DFT results

At the r2SCAN level, Au₃PtSc₄ (#47) shows a resistivity–mean free path product along the worst axis of 11.5 ×10⁻¹⁶ Ω m².
At the r2SCAN level, Cu₂InSr₂ (#71) shows a resistivity–mean free path product along the worst axis of 36.7 ×10⁻¹⁶ Ω m².
According to r2SCAN, Si₂Zr (#65) has a resistivity–mean free path product along the worst axis of 33.7 ×10⁻¹⁶ Ω m².
According to r2SCAN, PPd₂SiSr (#107) has a resistivity–mean free path product along the worst axis of 17.8 ×10⁻¹⁶ Ω m².
At the r2SCAN level, In₃Mg₈Sn₂ (#65) shows a resistivity–mean free path product along the worst axis of 77.7 ×10⁻¹⁶ Ω m².
According to r2SCAN, ordered ZrCuSn₀.₅Si₀.₅As (#115) has a resistivity–mean free path product along the worst axis of 74.8 ×10⁻¹⁶ Ω m².
According to r2SCAN, AlAu₂Mn (#123) has a resistivity–mean free path product along the worst axis of 13.1 ×10⁻¹⁶ Ω m².
At the r2SCAN level, LaNi9Si3 (C2/m) shows a resistivity–mean free path product along the worst axis of 23.9 ×10⁻¹⁶ Ω m².
At the r2SCAN level, AuYZr (#11) shows a resistivity–mean free path product along the worst axis of 52.2 ×10⁻¹⁶ Ω m² and a spin polarization P of the electric current of -4 %.
According to r2SCAN+rVV10, BaRhBiSb (Cmcm) has a resistivity–mean free path product along the worst axis of 40.5 ×10⁻¹⁶ Ω m².
According to r2SCAN, AuGaMg (#189) has a resistivity–mean free path product along the worst axis of 16.0 ×10⁻¹⁶ Ω m².
According to r2SCAN+rVV10, CaInSb (I4/mmm) has a resistivity–mean free path product along the worst axis of 25.5 ×10⁻¹⁶ Ω m².